ordered Sr0.25Ca0.75Ag (space group Pmm2) was studied in DFT (r2SCAN), where its second-order elastic constant C11 equals 43.5 GPa, its second-order elastic constant C12 equals 29.6 GPa, its second-order elastic constant C13 equals 26.3 GPa, its second-order elastic constant C22 equals 58.0 GPa, its second-order elastic constant C23 equals 30.9 GPa and its second-order elastic constant C33 equals 49.9 GPa. mercury zinc sulfide (HgZn2S3) (space group Fdd2) was studied in DFT (r2SCAN), where its second-order elastic constant C11 equals 114 GPa, its second-order elastic constant C12 equals 38.0 GPa, its second-order elastic constant C13 equals 60.2 GPa, its second-order elastic constant C22 equals 117 GPa, its second-order elastic constant C23 equals 60.2 GPa and its second-order elastic constant C33 equals 91.0 GPa. Ba6As3O2 (space group I4/mmm) was studied in r2SCAN+rVV10, where its second-order elastic constant C11 equals 59.9 GPa, its second-order elastic constant C12 equals 37.3 GPa, its second-order elastic constant C13 equals 27.2 GPa, its second-order elastic constant C33 equals 69.5 GPa, its second-order elastic constant C44 equals 13.7 GPa and its second-order elastic constant C66 equals 26.8 GPa. Within DFT (r2SCAN), CoAuZn5 (space group P4/mmm) is found to have a second-order elastic constant C11 of 116 GPa, a second-order elastic constant C12 of 91.7 GPa, a second-order elastic constant C13 of 103 GPa, a second-order elastic constant C33 of 170 GPa, a second-order elastic constant C44 of 62.8 GPa and a second-order elastic constant C66 of 69.3 GPa. Within DFT (r2SCAN), erbium copper sulfide (ErCuS2) (space group Pnma) is found to have a second-order elastic constant C11 of 118 GPa, a second-order elastic constant C12 of 49.0 GPa, a second-order elastic constant C13 of 63.5 GPa, a second-order elastic constant C22 of 141 GPa, a second-order elastic constant C23 of 51.2 GPa and a second-order elastic constant C33 of 142 GPa. Within DFT (r2SCAN), VWRhIr (space group I-4m2) is found to have a second-order elastic constant C11 of 415 GPa, a second-order elastic constant C12 of 286 GPa, a second-order elastic constant C13 of 213 GPa, a second-order elastic constant C33 of 522 GPa, a second-order elastic constant C44 of 178 GPa and a second-order elastic constant C66 of 234 GPa. Within DFT (r2SCAN), PdTiO4 (space group Cmmm) is found to have a second-order elastic constant C11 of 516 GPa, a second-order elastic constant C12 of 32.1 GPa, a second-order elastic constant C13 of 143 GPa, a second-order elastic constant C22 of 449 GPa, a second-order elastic constant C23 of 178 GPa and a second-order elastic constant C33 of 470 GPa. Within r2SCAN+rVV10, Rb2SbCl3F2 (space group P-1) is found to have a second-order elastic constant C45 of -0.5 GPa, a second-order elastic constant C46 of -2.3 GPa and a second-order elastic constant C56 of 0.5 GPa. ruthenium gallium germanide (Ru2GaGe) (space group P4/mmm) was studied in DFT (r2SCAN), where its second-order elastic constant C11 equals 392 GPa, its second-order elastic constant C12 equals 142 GPa, its second-order elastic constant C13 equals 147 GPa, its second-order elastic constant C33 equals 386 GPa, its second-order elastic constant C44 equals 53.5 GPa and its second-order elastic constant C66 equals 73.2 GPa. Within DFT (r2SCAN), Sc2CrB6 (space group Pbam) is found to have a second-order elastic constant C11 of 548 GPa, a second-order elastic constant C12 of 73.0 GPa, a second-order elastic constant C13 of 65.0 GPa, a second-order elastic constant C22 of 534 GPa, a second-order elastic constant C23 of 66.7 GPa and a second-order elastic constant C33 of 410 GPa. intermetallic Mg3Ir4Sn (space group Pmmm) was studied in DFT (r2SCAN), where its second-order elastic constant C11 equals 275 GPa, its second-order elastic constant C12 equals 126 GPa, its second-order elastic constant C13 equals 126 GPa, its second-order elastic constant C22 equals 316 GPa, its second-order elastic constant C23 equals 82.7 GPa and its second-order elastic constant C33 equals 309 GPa. MoPd (space group Pmma) was studied in DFT (r2SCAN), where its second-order elastic constant C44 equals 64.4 GPa, its second-order elastic constant C55 equals 103 GPa and its second-order elastic constant C66 equals 74.0 GPa.